Calculated properties

| Formula | Space group | Method | Result |
|---|---|---|---|
| Cr2 Pd6 Pt1 | Fmmm | r2SCAN meta-GGA | convex hull distance ΔE_hull 18 meV atom⁻¹; cohesive energy per atom 4.30 eV per atom; electronic density of states at the Fermi level N(EF) 1.06 per eV per atom; bare linear specific-heat coefficient γb 22.59 mJ/(mol K²); density 11.74 g/cm^3; E_form (SOC) -0.160 eV per atom |
| Nb7O13 | P-1 | r2SCAN meta-GGA | convex hull distance ΔE_hull 63 meV atom⁻¹; cohesive energy per atom 6.78 eV per atom; electronic density of states at the Fermi level N(EF) 0.13 per eV per atom; bare linear specific-heat coefficient γb 6.2 mJ/(mol K²); density 6.02 g/cm^3 |